Computed values

Crystal, Space group, Method, Result
trigonal IrGe₄, #152, DFT-r2SCAN, "rms displacement of Ir along c at 298 K 0.057 Å; root mean square atomic displacement (Ir, ⊥ c, 298 K) 0.059 Å; rms displacement of Ge along c at 298 K 0.077 Å; root mean square atomic displacement (Ge, ⊥ c, 298 K) 0.080 Å"
monoclinic HI₂, #12, r2SCAN+rVV10, H–H nearest-neighbor distance 0.74 Å; I–I nearest-neighbor distance 2.90 Å